DFT results

Formula	Space group	Functional	Remark	Result
BiCuLi<sub>2</sub>	F-43m	r2SCAN meta-GGA	-	volume of the unit cell (Z = 4) 271.6 Å³
TaZrSi	Fmmm	r2SCAN+SOC	-	volume of the unit cell (Z = 8) 417.1 Å³
B2 AuZn	-	DFT (PBE)	-	volume of the unit cell (2 atoms) 32.33 Å³
Suzuki phase Cl<sub>8</sub>MnNa<sub>6</sub>	-	r2SCAN meta-GGA	-	volume of the unit cell (Z = 4) 1391 Å³
ZrB2	Cmmm	DFT (PBE)	-	volume of the unit cell (6 atoms) 61.62 Å³; volume per atom 10.27 Å³
K3Au5Si2	P-3m1	r2SCAN meta-GGA	-	volume of the unit cell (Z = 2) 515.2 Å³; volume per atom 25.76 Å³
Ag<sub>4</sub>CuSc<sub>5</sub>	P4/mmm	r2SCAN meta-GGA	-	volume of the unit cell 193.2 Å³; number of atoms in the cell 10; volume per atom 19.32 Å³
Ni<sub>4</sub>Sn<sub>12</sub>Y	Im-3	r2SCAN meta-GGA	-	volume of the unit cell 766.0 Å³; number of formula units Z 2
InGa3N2As2	R3m	PET-MAD-S 1.6 (machine-learned potential)	-	volume of the unit cell (hexagonal axes) 427.1 Å³; number of formula units Z 3
Cd<sub>4</sub>F<sub>6</sub>Se	R-3m	r2SCAN meta-GGA	-	volume of the unit cell (hexagonal axes, Z = 3) 490.4 Å³
Cu<sub>5</sub>O<sub>4</sub>PTe	P4/nmm	r2SCAN meta-GGA	-	volume of the unit cell 288.6 Å³; number of atoms in the cell 22
ZnTiF6	Fm-3m	MS0	-	volume of the unit cell 472.1 Å³; number of formula units Z 4
AlGa<sub>2</sub>InSb<sub>4</sub>	Pm	DFT (PBE)	-	volume of the unit cell 253.2 Å³; number of formula units Z 1; volume per atom 31.65 Å³
MgTa2Se2S2	Pnnm	SOGGA	-	volume of the unit cell 262.0 Å³; number of formula units Z 2; volume per atom 18.72 Å³
CdMg<sub>2</sub>S<sub>2</sub>Te	Cm	PET-MAD-S 1.6 (machine-learned potential)	-	volume of the unit cell (Z = 2) 253.6 Å³; volume per atom 21.13 Å³
BaLiCu2	R3m	SevenNet-l3i5 (machine-learned potential)	-	volume of the unit cell (hexagonal axes, 12 atoms) 283.3 Å³
PbO	Amm2	r2SCAN meta-GGA	-	volume of the unit cell 303.1 Å³; number of formula units Z 6; volume per atom 25.26 Å³
MnOs<sub>2</sub>V<sub>2</sub>	I4mm	HSE06 hybrid DFT	-	volume of the unit cell (10 atoms) 128.6 Å³; volume per atom 12.86 Å³
AlGa<sub>3</sub>P<sub>2</sub>Sb<sub>2</sub>	Fmm2	DFT (PBE)	-	volume of the unit cell 1610 Å³; number of formula units Z 8
Hg<sub>3</sub>Se<sub>2</sub>Te	P3m1	DFT (PBEsol)	-	volume of the unit cell 368.6 Å³; number of atoms in the cell 12; volume per atom 30.72 Å³
AuCa<sub>2</sub>In	P4/mmm	TPSS	-	volume of the unit cell (4 atoms) 104.1 Å³
Ti4C3	R3m	DFT (PBE)	-	volume of the unit cell (hexagonal axes) 244.9 Å³; number of formula units Z 3
γ-tungsten trioxide	-	BLYP	doubtful	volume of the unit cell 471.4 Å³; number of atoms in the cell 32; volume per atom 14.73 Å³
In<sub>7</sub>Zn<sub>2</sub>	P-31m	vdW-DF-C09	-	volume of the unit cell (Z = 1) 215.2 Å³
Li2LuScO4	I-4m2	r2SCAN meta-GGA	-	volume of the unit cell 175.8 Å³; number of formula units Z 2
GeSe<sub>3</sub>Sn	P2<sub>1</sub>/c	r2SCAN+rVV10	-	volume of the unit cell (20 atoms) 549.4 Å³
AuIrSn<sub>2</sub>Zr<sub>2</sub>	R3m	MACE-MPA-0 (machine-learned potential)	-	volume of the unit cell (hexagonal axes, 18 atoms) 403.8 Å³; volume per atom 22.43 Å³
BaCa<sub>2</sub>LaRu	P4/mmm	r2SCAN meta-GGA	-	volume of the unit cell 186.7 Å³; number of formula units Z 1
As<sub>2</sub>AuCuMn<sub>2</sub>	P-4m2	DFT (PBE)	-	volume of the unit cell 97.75 Å³; number of formula units Z 1
CuAg2ZnGa	Imm2	r2SCAN meta-GGA	-	volume of the unit cell (10 atoms) 155.0 Å³; volume per atom 15.50 Å³
double perovskite barium holmium niobate	-	MACE-MPA-0+D3(BJ) (machine-learned potential)	-	volume of the unit cell 610.5 Å³; number of atoms in the cell 40
BaBiHgK	F-43m	r2SCAN meta-GGA	-	volume of the unit cell 595.5 Å³; number of atoms in the cell 16; volume per atom 37.22 Å³